Q: What does r²SCAN+rVV10 give for RbBO2 (rubidium metaborate) (R-3c, rhombohedral)?
A: The unit cell volume (hexagonal axes, Z = 18) is 1125 Å³.

Q: What does GFN1-xTB (tight binding) give for C3 Ge1 (P-4m2, tetragonal)?
A: The unit cell volume (4 atoms) is 34.49 Å³ and the volume per atom is 8.622 Å³.

Task: estimate the r²SCAN result for Ni4 O8 Si1 Ti1 (F-43m, cubic).
Answer: unit cell volume 548.5 Å³ and number of formula units Z 4

Q: What does HSE give for N2 Sc1 Y1 (R-3m, rhombohedral)?
A: The unit cell volume (hexagonal axes) is 154.8 Å³ and the number of formula units Z is 3.

Task: estimate the HSE result for BaTiF6 (barium fluorotitanate) (R-3m, rhombohedral).
Answer: unit cell volume (hexagonal axes, Z = 3) 350.3 Å³

Task: estimate the r²SCAN result for Pt2 S8 Sn1 Zr1 (C2/m, monoclinic).
Answer: unit cell volume 525.1 Å³ and number of atoms in the cell 24

Q: What does PBEsol+D3(BJ) give for Cd3 Mg1 Se1 Te3 (P3m1, trigonal)?
A: The unit cell volume (8 atoms) is 248.5 Å³.

Q: What does r²SCAN+D3(BJ)-ATM give for N4 Si1 Sn1 Zn2 (Pmn2_1, orthorhombic)?
A: The unit cell volume (16 atoms) is 186.3 Å³.